Formula; Symmetry; Method; Volume of the unit cell [Å³]; Number of atoms in the cell; Volume per atom [Å³]
potassium aurate; #47; DFT (r2SCAN); 63.92; 4; 15.98